r2SCAN with HSE06 band edges predicts that a Sr self-interstitial (Sr_i) in orthorhombic distrontium silicide has a transition level ε(+2/+1) measured from the VBM of 0.79 eV, a transition level ε(+2/+1) measured down from the CBM of 0.02 eV, a transition level ε(+1/0) measured from the VBM of 0.81 eV and a transition level ε(+1/0) measured down from the CBM of 0.01 eV. r²SCAN predicts that Hf2Mn3Si [C2/m] has a calculated SOC-corrected band gap of 0.00 eV. r²SCAN predicts that Y2Pt [Pnma] has a bare intraband plasma frequency ħω_p of 2.51 eV, a lowest unscreened intraband plasma energy over electric-field directions of 1.81 eV, a lowest plasmon energy of 12.79 eV, a solar absorptance of an opaque sample of 49 %, a daylight transmission at 10 nm thickness of 30 % and a hyperbolic window width of 0.00 eV. r²SCAN gives SrPt2GaSi [P4/nmm, no. 129] a ⟨q_Bader⟩(Sr) of 1.42 e, a ⟨q_Bader⟩(Pt) of -1.37 e, a ⟨q_Bader⟩(Ga) of 0.43 e and a ⟨q_Bader⟩(Si) of 0.89 e.